compound, symmetry, method, volume [Å³ per atom]
cesium beryllium arsenide Cs₄BeAs₂, R3̄m, PET-OMat-S (machine-learned potential), 44.5